Compound	Symmetry	Functional	Result
marcasite lithium superoxide	Pnnm	r2SCAN+rVV10	unit cell volume 52.80 Å³; number of atoms in the cell 6
NiZn2In	Cmcm	r2SCAN	volume of the conventional unit cell 251.0 Å³; number of formula units Z 4
Bi2Si2O7	Fd-3m	optB88-vdW	volume of the unit cell 986.2 Å³; number of atoms in the cell 88
HgZnSeS	R3m	r2SCAN+rVV10	unit-cell volume (hexagonal axes, 12 atoms) 286.9 Å³
Cs<sub>2</sub>SiS<sub>3</sub>	C2/m	SG4	cell volume V (Z = 4) 793.5 Å³; volume per atom 33.06 Å³
InGaN2	P3m1	PW91	cell volume 55.84 Å³; number of formula units Z 1; volume per atom 13.96 Å³
La<sub>4</sub>S<sub>2</sub>TeSeH<sub>4</sub>	C2/m	PBEsol	cell volume V 452.0 Å³; number of atoms in the cell 24
Ca16ON8F7	P-1	HSE06	unit cell volume 490.9 Å³; number of formula units Z 1; volume per atom 15.34 Å³